DFT results

Q: What does HSE06 give for orthorhombic BaI2?
A: The cell volume (12 atoms) is 520.7 Å³.

Task: estimate the r²SCAN result for Cs3SCl (space group Pnma).
Answer: unit cell volume (20 atoms) 959.2 Å³ and volume per atom 47.96 Å³

Task: estimate the r2SCAN+U result for VO2 (space group Cm).
Answer: conventional cell volume (18 atoms) 173.9 Å³

Q: What does r2SCAN+rVV10 give for BaNiGa (space group P63/mmc)?
A: The volume of the conventional unit cell (6 atoms) is 148.7 Å³.

Q: What does MACE-MPA-0 (machine-learned potential) give for AlBN2 (space group P-4m2)?
A: The unit-cell volume (Z = 2) is 65.02 Å³.

Task: estimate the PBEsol result for Co6Cu3AlIn2 (space group C2/m).
Answer: unit cell volume (Z = 2) 296.1 Å³

Task: estimate the PET-OMAD-S (machine-learned potential) result for Ag5Sn (space group P2/m).
Answer: volume of the conventional unit cell 105.8 Å³ and number of atoms in the cell 6

Task: estimate the PET-MAD-S 1.6+D3(BJ) (machine-learned potential) result for Na4RaP2 (space group R-3m).
Answer: cell volume V (hexagonal axes, Z = 3) 538.0 Å³ and volume per atom 25.62 Å³

Q: What does r²SCAN give for NbOF (space group Pnma)?
A: The volume of the conventional unit cell is 151.7 Å³ and the number of formula units Z is 4.

Q: What does Stillinger-Weber (force field) give for Zn5SeTe4 (space group R3m)?
A: The unit cell volume (hexagonal axes) is 815.8 Å³, the number of formula units Z is 3 and the volume per atom is 27.19 Å³.

Q: What does HSE06+D3 give for InSCl (space group P3m1)?
A: The volume of the conventional unit cell (Z = 1) is 86.01 Å³.

Task: estimate the r²SCAN result for LaLu3O6 (space group Pmc21).
Answer: cell volume V (20 atoms) 277.2 Å³